With MACE-MPA-0 (machine-learned potential), we obtain for YZnSn2 (P4/nmm, no. 129) a cell volume of 188.1 Å³, a number of formula units Z of 2 and a volume per atom of 23.52 Å³.

With DFT (r2SCAN), we obtain for CaAgGa3 (I-4m2, no. 119) a cell volume of 198.6 Å³, a number of atoms in the cell of 10 and a volume per atom of 19.86 Å³.

Calculations on LaCrO4 (P21/c) with r2SCAN+U yield a cell volume of 329.3 Å³, a number of formula units Z of 4 and a volume per atom of 13.72 Å³.

Calculations on Mg2AuCu3 (R-3m, no. 166) with DFT-PBEsol yield a cell volume (hexagonal axes, 18 atoms) of 270.5 Å³.

Calculations on matlockite-type SrFBr with DFT-PBE yield a cell volume of 136.4 Å³, a number of atoms in the cell of 6 and a volume per atom of 22.73 Å³.

With DFT-PBEsol, we obtain for CsNaMg2P2 (P4mm, no. 99) a cell volume of 158.3 Å³, a number of formula units Z of 1 and a volume per atom of 26.39 Å³.

Calculations on RuRh (P4/mmm, no. 123) with DFT-PBEsol yield a cell volume of 26.82 Å³ and a number of atoms in the cell of 2.

Calculations on V2WMoTe8 (P-6m2, no. 187) with rev-vdW-DF2 yield a cell volume of 302.7 Å³ and a number of formula units Z of 1.

With DFT (r2SCAN), we obtain for Ra2Nb2O7 (Cmc21) a cell volume (44 atoms) of 704.0 Å³.

Calculations on alpha-AgAlO2 with DFT (r2SCAN) yield a cell volume (hexagonal axes, 12 atoms) of 132.1 Å³.

With PBE+U, we obtain for GdNi3Al9 (R32, no. 155) a cell volume (hexagonal axes) of 1269 Å³ and a number of formula units Z of 6.

With DFT-PBE, we obtain for NiPtAs4 (P2_1/c, no. 14) a cell volume (Z = 2) of 210.8 Å³.

With DFT (r2SCAN), we obtain for HfZr (Pmma, no. 51) a cell volume of 91.68 Å³ and a number of formula units Z of 2.

With DFT-PBE, we obtain for Li3MnZn2Ge2 (P-3m1, no. 164) a cell volume (Z = 2) of 257.9 Å³.

Calculations on TlAcO3 (P2_1/m, no. 11) with hybrid DFT (HSE06) yield a cell volume of 193.3 Å³ and a number of formula units Z of 2.

With MS-PBEl, we obtain for Ta2Pt (I4/mcm, no. 140) a cell volume of 207.8 Å³ and a number of atoms in the cell of 12.

With DFT (r2SCAN), we obtain for Mg2IrAg (P63/mmc) a cell volume of 140.4 Å³, a number of atoms in the cell of 8 and a volume per atom of 17.55 Å³.

Calculations on TiNbGa2 (P4/mmm) with r2SCAN+D3(BJ) yield a cell volume of 62.18 Å³ and a number of atoms in the cell of 4.

With DFT (r2SCAN), we obtain for Na4Gd2O5 (I4/mmm, no. 139) a cell volume of 413.6 Å³ and a number of formula units Z of 2.

With r2SCAN+rVV10, we obtain for CdZrO3 (R3c, no. 161) a cell volume (hexagonal axes) of 386.4 Å³, a number of atoms in the cell of 30 and a volume per atom of 12.88 Å³.

With DFT (r2SCAN), we obtain for Ba2MgS3 (Immm, no. 71) a cell volume of 334.0 Å³ and a number of formula units Z of 2.

With r2SCAN+U, we obtain for Hg2Ni3TeO8 (R-3m, no. 166) a cell volume (hexagonal axes) of 525.0 Å³, a number of formula units Z of 3 and a volume per atom of 12.50 Å³.

Calculations on KLa2NbO6 (P2_1/c, no. 14) with hybrid DFT (HSE06) yield a cell volume (20 atoms) of 315.8 Å³.

With MACE-MPA-0 (machine-learned potential), we obtain for AuInAsCl (R3m, no. 160) a cell volume (hexagonal axes, 12 atoms) of 357.8 Å³ and a volume per atom of 29.81 Å³.

Calculations on PtC10N2H10Cl4 (C2/m, no. 12) with r2SCAN+rVV10 yield a cell volume of 611.8 Å³ and a number of formula units Z of 2.

Calculations on orthorhombic GdAlO3 with r2SCAN+D4 yield a cell volume (Z = 4) of 205.8 Å³.

Calculations on Hf2PdZn (Fm-3m, no. 225) with rev-vdW-DF2 yield a cell volume (Z = 4) of 289.8 Å³.

With DFT-PBEsol, we obtain for BaTi2As2O (P4/mmm, no. 123) a cell volume of 115.6 Å³ and a number of formula units Z of 1.

With hybrid DFT (HSE06), we obtain for Ca4AuCu (I422, no. 97) a cell volume of 361.1 Å³ and a number of atoms in the cell of 12.

Calculations on TiCo2Al3 (P4/mmm, no. 123) with DFT (r2SCAN) yield a cell volume of 76.89 Å³, a number of atoms in the cell of 6 and a volume per atom of 12.82 Å³.

Calculations on A15 Cr3Ir with r2SCAN+D3 yield a cell volume (Z = 2) of 103.0 Å³.

With r2SCAN+D4, we obtain for ordered WSe1.5S0.5 (P-6m2, no. 187) a cell volume (12 atoms) of 252.4 Å³ and a volume per atom of 21.03 Å³.